Simulation summary

## Mn2Fe2Co (R-3m)
PBEsol results
unit cell volume (hexagonal axes, 15 atoms): 151.0 Å³
volume per atom: 10.07 Å³

## ordered AlP$_{0.75}$As$_{0.25}$ (P$\bar{4}$m2, #115)
PET-OMat-S+D3(BJ) (machine-learned potential) results
cell volume (8 atoms): 166.8 Å³

## ZrTaV$_{2}$Se$_{6}$ (P2$_{1}$/m, #11)
r2SCAN+rVV10 results
cell volume (Z = 2): 414.8 Å³

## B1 TiC
PBEsol results
conventional cell volume: 79.40 Å³
number of formula units Z: 4
volume per atom: 9.925 Å³

## Sn$_{2}$PbSi$_{5}$ (P$\bar{4}$2m, #111)
vdW-DF3-opt1 results
unit cell volume: 206.4 Å³
number of atoms in the cell: 8

## CsAu (Pm$\bar{3}$m, #221)
PBEsol results
unit cell volume: 71.47 Å³
number of formula units Z: 1
volume per atom: 35.73 Å³

## BeHg4SSe4 (R3m)
HSE06 results
unit-cell volume (hexagonal axes): 785.6 Å³
number of atoms in the cell: 30

## Tl$_{2}$YBiSe$_{4}$ (P2/m, #10)
r2SCAN+rVV10 results
unit cell volume: 232.7 Å³
number of atoms in the cell: 8
volume per atom: 29.09 Å³

## NaV$_{2}$Se$_{2}$F (I4mm, #107)
r²SCAN results
cell volume V (Z = 2): 253.9 Å³
volume per atom: 21.16 Å³

## NiCrO$_{4}$ (Cmcm, #63)
r2SCAN+U results
unit cell volume (Z = 4): 277.2 Å³

## CaCd2P2 (P-3m1)
PET-OMat-S (machine-learned potential) results
unit cell volume (5 atoms): 113.9 Å³

## In$_{2}$Sb$_{2}$S$_{3}$Te$_{3}$ (P2/m, #10)
rev-vdW-DF2 results
cell volume: 274.8 Å³
number of formula units Z: 1